Calculated properties

[DFT-r2SCAN] CsAgCl2 (space group P4/nmm): volume of the unit cell = 252.4 Å³, number of atoms in the cell = 8
[DFT-PBE] Ti2SbS (space group P6_3/mmc): cell volume = 142.9 Å³, number of formula units Z = 2, volume per atom = 17.86 Å³
[EAM (force field)] Co3PdNi (space group R3m): unit cell volume (hexagonal axes, 15 atoms) = 180.4 Å³
[r2SCAN+U] NiV2O6 (space group P42/mnm): volume of the conventional unit cell = 176.2 Å³, number of formula units Z = 2